At the DFT-r2SCAN level, rhombohedral AcInSe2 (#166) shows a hole mass (harmonic mean over directions) of 0.285 m_e.
According to DFT-PBEsol, tetragonal NaLiGa2Te4 (#82) has a hole mass (harmonic mean over directions) of 0.393 m_e, a shear modulus (Hill average) of 7.87 GPa, a Young's modulus (Hill average) of 21.46 GPa, an elastic constant C11 of 41.88 GPa and an elastic constant C12 of 20.13 GPa.
At the DFT-PBEsol level, hexagonal BaGe3O4 (#190) (+0.8% biaxial strain in the (10-10) plane) shows a hole mass (harmonic mean over directions) of 0.809 m_e, an energy relative to the unstrained cell of 0.569 meV/atom and a mean in-plane stress, positive in tension of 0.757 GPa.
According to DFT-PBEsol, monoclinic Al2Ge2O7 (#12) (remark: doubtful) has a hole mass (harmonic mean over directions) of 1.806 m_e.
According to DFT (LDA), hexagonal SrNiO3 has a hole mass (harmonic mean over directions) of 3.224 m_e.
At the rev-vdW-DF2 level, monoclinic W2Mo2S2Te5Se (#8) (+1.5% biaxial strain in the (001) plane) shows a hole mass (harmonic mean over directions) of 1.702 m_e, an energy relative to the unstrained cell of 5.343 meV/atom and a mean in-plane stress, positive in tension of 2.454 GPa.
According to DFT (LDA), orthorhombic BaAl2S4 (#40) (remark: doubtful) has a hole mass (harmonic mean over directions) of 1.189 m_e.
At the DFT-r2SCAN level, tetragonal MgY2SiN4 (#121) shows a hole mass (harmonic mean over directions) of 1.556 m_e.
According to vdW-DF2, rhombohedral Ca3Nb2O8 (#166) (remark: doubtful) has a hole mass (harmonic mean over directions) of 2.813 m_e.
At the PBEsol+U level, cubic Cd6TiO8 (#225) (remark: doubtful: the gap is so narrow that the bands may be inverted) shows a hole mass (harmonic mean over directions) of 0.827 m_e.
According to BEEF-vdW, cubic ScPb2TaO6 (remark: doubtful) has a hole mass (harmonic mean over directions) of 1.747 m_e.
At the r2SCAN+rVV10 level, ZrSnPtS6 (P3m1) shows a hole mass (harmonic mean over directions) of 1.393 m_e.
According to GLLB-SC, tetragonal Al2PSb (#122) (-2.4% uniaxial strain along [100]) has a hole mass (harmonic mean over directions) of 0.342 m_e.
At the DFT-r2SCAN level, Sn2TiO4 (P42/mbc) (-1.5% uniaxial strain along [110]) shows a hole mass (harmonic mean over directions) of 0.858 m_e, an energy relative to the unstrained cell of 1.453 meV/atom and a uniaxial stress, positive in tension of -1.803 GPa.
According to vdW-DF, orthorhombic Ca5Mg3C16 (#69) has a hole mass (harmonic mean over directions) of 1.742 m_e.
According to r2SCAN+rVV10, trigonal Si2GeSSe5 (#156) has a hole mass (harmonic mean over directions) of 0.392 m_e.
At the TASK level, orthorhombic Ca2HgSSe2 (#36) (remark: doubtful) shows a hole mass (harmonic mean over directions) of 1.027 m_e.
According to rVV10, triclinic C12H24N2S2 (#2) (at 3 GPa) (remark: doubtful) has a hole mass (harmonic mean over directions) of 5.325 m_e.
According to DFT-PBEsol, monoclinic In2S3 (#9) (-3% uniaxial strain along [010]) has a hole mass (harmonic mean over directions) of 0.896 m_e, an energy relative to the unstrained cell of 1.787 meV/atom and a uniaxial stress, positive in tension of -0.714 GPa.
At the DFT-r2SCAN level, monoclinic Te2SeSO8 (#8) (-2.4% uniaxial strain along [100]) shows a hole mass (harmonic mean over directions) of 3.340 m_e, an energy relative to the unstrained cell of 3.014 meV/atom and a uniaxial stress, positive in tension of -2.329 GPa.
At the DFT-HSE06 level, InGa3Sb3As (Pm) shows a hole mass (harmonic mean over directions) of 0.096 m_e and an energy of mixing from InGa3Sb4 and InGa3As4 in the Pm structure of -2.934 meV/atom.
According to r2SCAN+SOC, trigonal CaBeNH (#156) has a hole mass (harmonic mean over directions) of 0.470 m_e.
According to GAM, orthorhombic AlVO4 (#63) has a hole mass (harmonic mean over directions) of 1.956 m_e.
According to DFT-r2SCAN, monoclinic K2CdThS4 (#10) has a hole mass (harmonic mean over directions) of 0.847 m_e and a highest zone-centre vibration of the computed cell of 297.4 cm⁻¹.
According to DFT-r2SCAN, orthorhombic BaSrAl4O4Se4 (#21) (remark: doubtful) has a hole mass (harmonic mean over directions) of 0.974 m_e.
According to rVV10, monoclinic C14H8S6 (#14) (at 3 GPa) has a hole mass (harmonic mean over directions) of 1.837 m_e.
According to BEEF-vdW, orthorhombic Li4CuNCl2 (#71) has a hole mass (harmonic mean over directions) of 1.226 m_e.
According to DFT (LDA), BaCdBiH (P3m1) has a hole mass (harmonic mean over directions) of 0.210 m_e.
At the optB88-vdW level, monoclinic Mg2TaN3 (#15) shows a hole mass (harmonic mean over directions) of 0.651 m_e.
According to vdW-DF-C09, orthorhombic BaSr2CaS4 (#65) has a hole mass (harmonic mean over directions) of 0.495 m_e and an energy of mixing from Sr3CaS4 and Ba3CaS4 in the Cmmm structure of -3.361 meV/atom.
At the mBEEF level, tetragonal AgCuCdSiTe4 (#82) shows a hole mass (harmonic mean over directions) of 0.212 m_e.
At the r2SCAN+rVV10 level, orthorhombic AuInTe2 (#49) shows a hole mass (harmonic mean over directions) of 0.380 m_e.